r2SCAN+rVV10 predicts that Zn3BeS3Te (No. 156) has a conventional cell volume of 161.5 Å³ and a number of atoms in the cell of 8.
PET-OMAD-S (machine-learned potential) gives CsGeCl3 (No. 160) a conventional cell volume (hexagonal axes) of 446.7 Å³, a number of atoms in the cell of 15 and a volume per atom of 29.78 Å³.
DFT-PBE predicts that IrNi3Si4 (Pmc21) has a conventional cell volume (16 atoms) of 206.2 Å³.
DFT (LDA) predicts that AuBr (No. 216) has a conventional cell volume (Z = 4) of 223.0 Å³.
DFT-PBEsol predicts that Pt2Ir (No. 164) has a conventional cell volume (Z = 1) of 44.10 Å³.
DFT (r2SCAN) predicts that Pt2TaSe3Te3 (No. 8) has a conventional cell volume (Z = 2) of 478.0 Å³ and a volume per atom of 26.55 Å³.
DFT-PBEsol predicts that AlCuNiCo (No. 99) has a conventional cell volume (4 atoms) of 45.70 Å³ and a volume per atom of 11.42 Å³.
DFT (r2SCAN) gives AlHg2AgS4 (No. 121) a conventional cell volume (16 atoms) of 377.0 Å³ and a volume per atom of 23.56 Å³.
rigid-ion Morse (force field) predicts that rutile-type ZrO2 (P42/mnm) has a conventional cell volume (6 atoms) of 76.76 Å³.
DFT (LDA) gives GaInCu2S4 (No. 82) a conventional cell volume of 304.8 Å³ and a number of formula units Z of 2.
PET-MAD-S 1.6 (machine-learned potential) gives MoW2Si6 (No. 21) a conventional cell volume (18 atoms) of 238.8 Å³.
PET-OMat-S (machine-learned potential) predicts that AuAgLi2 (No. 225) has a conventional cell volume (Z = 4) of 249.2 Å³.